Simulation summary

According to r²SCAN, ScMo$_{2}$AlC$_{2}$ MAX phase has a distance between the nearest molybdenum and carbon atoms of 2.11 Å, a distance between the nearest scandium and carbon atoms of 2.28 Å and a distance between the nearest molybdenum and aluminum atoms of 2.77 Å. According to r²SCAN+U, Mn$_{3}$O$_{5}$F [Pmn2$_{1}$] has a distance between the nearest manganese and oxygen atoms of 1.85 Å and a distance between the nearest manganese and fluorine atoms of 2.03 Å. At the r²SCAN+rVV10 level, BiTeSe$_{3}$ [P2$_{1}$/m] shows a distance between the nearest tellurium and selenium atoms of 2.47 Å and a distance between the nearest bismuth and selenium atoms of 2.87 Å. At the r²SCAN level, V$_{12}$IrPt$_{3}$ [Pmmm] shows a distance between nearest vanadium atoms of 2.37 Å, a distance between the nearest vanadium and iridium atoms of 2.65 Å and a distance between the nearest vanadium and platinum atoms of 2.67 Å. According to r²SCAN, K$_{2}$Zr$_{3}$OF$_{12}$ [R$\bar{3}$m] has a distance between the nearest zirconium and fluorine atoms of 1.98 Å, a distance between the nearest zirconium and oxygen atoms of 2.06 Å and a distance between the nearest potassium and fluorine atoms of 2.67 Å. According to r²SCAN, Ba$_{5}$Rh$_{2}$O$_{9}$ [P321] has a distance between the nearest rhodium and oxygen atoms of 1.98 Å and a distance between the nearest barium and oxygen atoms of 2.58 Å. At the r²SCAN level, Cs2RbScF6 [I4/m] shows a distance between the nearest scandium and fluorine atoms of 2.02 Å, a distance between the nearest rubidium and fluorine atoms of 2.69 Å and a distance between the nearest cesium and fluorine atoms of 3.11 Å. According to r²SCAN, FeSn [Pmma] has a distance between nearest iron atoms of 2.53 Å and a distance between the nearest iron and tin atoms of 2.63 Å. According to r²SCAN+rVV10, CsAlGeSe$_{3}$ [Cmcm] has a distance between the nearest aluminum and selenium atoms of 2.34 Å, a distance between the nearest germanium and selenium atoms of 2.80 Å and a distance between the nearest cesium and selenium atoms of 3.63 Å. According to r²SCAN, Y$_{2}$Rh$_{6}$P [Fm$\bar{3}$m] has a distance between the nearest rhodium and phosphorus atoms of 2.23 Å and a distance between the nearest yttrium and rhodium atoms of 2.96 Å. At the r²SCAN+rVV10 level, Fr$_{5}$CuPoO$_{2}$ [P4/mmm] shows a distance between the nearest copper and oxygen atoms of 1.79 Å, a distance between the nearest francium and oxygen atoms of 3.04 Å and a distance between the nearest francium and polonium atoms of 4.06 Å. At the r²SCAN+rVV10 level, Tl$_{3}$Cr$_{2}$O$_{8}$ [R$\bar{3}$m] shows a distance between the nearest chromium and oxygen atoms of 1.61 Å and a distance between the nearest thallium and oxygen atoms of 2.51 Å. At the r²SCAN level, HfMnGa [P6$_{3}$/mmc] shows a distance between the nearest manganese and gallium atoms of 2.56 Å and a distance between the nearest hafnium and manganese atoms of 2.96 Å. According to r²SCAN, NbFeCo$_{2}$ [P4/mmm] has a distance between the nearest iron and cobalt atoms of 2.58 Å and a distance between the nearest niobium and cobalt atoms of 2.58 Å. According to r²SCAN, Ca3Pt5Zn6 [Pmmn] has a distance between the nearest platinum and zinc atoms of 2.56 Å, a distance between the nearest calcium and platinum atoms of 3.00 Å and a distance between the nearest calcium and zinc atoms of 3.01 Å. At the r²SCAN+rVV10 level, K2Sb2TeS3 [P1] shows a distance between the nearest antimony and sulfur atoms of 2.42 Å, a distance between the nearest antimony and tellurium atoms of 2.82 Å and a distance between the nearest potassium and sulfur atoms of 3.10 Å.